Simulation summary

MnIn2IO8 (Cmmm)
functional: r2SCAN
energy above hull: 80 meV/atom
cohesive energy: 3.96 eV/atom
density: 6.24 g/cm³
formation energy with spin-orbit coupling: -1.285 eV/atom

BaAg2F4 (I41/a)
functional: r2SCAN
energy above hull: 46 meV/atom
cohesive energy: 4.02 eV/atom
density: 5.79 g/cm³